First-principles data

Within r²SCAN+rVV10 shifted to the HSE06 gap, Na3La2AcSe6 (C2/m) is found to have a n(0) of 2.32, a high-frequency dielectric constant of 5.41, a refractive index at a wavelength of 589 nm of 2.48, a Δn(λ → ∞) of 0.115, a birefringence at 589 nm of 0.142 and an Abbe number of 11. Within r²SCAN+rVV10 shifted to the HSE06 gap, HgIn4Br4 (C2/m) is found to have a n(0) of 2.81, a high-frequency dielectric constant of 7.89, a refractive index at a wavelength of 589 nm of 3.62, a Δn(λ → ∞) of 0.533, a birefringence at 589 nm of 1.600 and a photon energy at which the direct absorption coefficient reaches 1 μm⁻¹ of 1.62 eV.